Calculated properties

Within DFT (r2SCAN), ReCoB (space group No. 62) is found to have a net magnetic moment of 0.00 μB per formula unit.
V4I3Br5 (space group No. 8) was studied in DD-r²SCANH (remark: not the ground state), where its net magnetic moment equals 12.0 μB per formula unit.
FeCr2O4 (space group Fd-3m) was studied in PBE+D3 (remark: D3 may have made this false), where its total magnetic moment equals 1.00 μB/formula unit.
RbFe2Cl2F5 (space group No. 63) was studied in r²SCAN+rVV10, where its net magnetic moment equals 0.00 μB/formula unit.
Within DFT (r2SCAN), La3CoGa3Ge2 (space group No. 189) is found to have a net moment of 0.45 μB/formula unit.
KS4 (space group No. 5) was studied in r²SCAN+rVV10, where its magnetic moment equals 0.00 μB/formula unit.
Within DFT (r2SCAN), CsAuO2 (space group I-42d) is found to have a net moment of 0.00 μB/formula unit.
Mn2B3 (space group No. 63) was studied in r²SCAN+rVV10 (remark: the magnetic order is undecided), where its net magnetic moment equals 4.60 μB/formula unit.
Within r²SCAN+rVV10, Na5Ca2N (space group P-3m1) is found to have a magnetic moment of 0.00 μB per formula unit.
Within DFT (r2SCAN), Nb6IrSi (space group Pm-3) is found to have a net magnetic moment of 0.00 μB/formula unit.
CdAu2SnO4 (space group No. 10) was studied in r²SCAN+rVV10, where its total spin moment equals 0.00 μB per formula unit.
Within DFT (r2SCAN), AlO(NO3) (space group F-43m) is found to have a total magnetic moment per formula unit of 0.00 μB.
Within DFT (r2SCAN), Ho2Pt (space group No. 62) (remark: 4f moments left out) is found to have a net magnetic moment of 0.00 μB per formula unit.
Al3BO6 (space group Pnma) was studied in DFT (r2SCAN), where its net moment equals 0.00 μB/formula unit.
Within r²SCAN+D4, SbBrF2 (space group No. 4) is found to have a magnetic moment per formula unit of 0.00 μB.
TiBeGe (space group No. 194) was studied in DFT (r2SCAN), where its total magnetic moment equals 0.00 μB per formula unit.
CaAsP2 (space group No. 2) was studied in hybrid DFT (HSE06), where its total magnetic moment equals 0.00 μB per formula unit.
Within hybrid DFT (HSE06), Rb2TlRuF6 (space group No. 225) (remark: another spin order may be lower) is found to have a total magnetic moment of 1.0 μB per formula unit.
Sc4TiCd5 (space group P4/mmm) was studied in optB88-vdW (remark: another spin order may be lower), where its total magnetic moment equals 1.34 μB per formula unit.
RbBaCrCl6 (space group No. 163) was studied in r²SCAN+U+rVV10, where its magnetic moment per formula unit equals 3.00 μB.
Ga2ReO6 (space group P42/mnm) was studied in DFT (r2SCAN), where its total spin moment equals 0.00 μB/formula unit.
LiAl7Ti8N16 (space group No. 2) was studied in DFT (r2SCAN), where its total spin moment equals 0.00 μB per formula unit.
V8N (space group P42/mnm) was studied in r²SCAN+rVV10, where its total magnetic moment equals 0.00 μB/formula unit.
β-HfMo2O8 (space group No. 15) was studied in r²SCANh, where its magnetic moment equals 0.00 μB per formula unit.